DFT results

KLuCo2O5 [P4/mmm] | r2SCAN+U | total spin moment: 0.00 μB/formula unit
Ta5CN4 [P-6m2] | DFT (r2SCAN) | total spin moment: 0.00 μB/formula unit
RbRhVCl6 [P312] | r2SCAN+U+rVV10 | total spin moment: 3.00 μB/formula unit
AgCrP2Se6 [C2] | r2SCAN+rVV10 | total spin moment: 3.0 μB/formula unit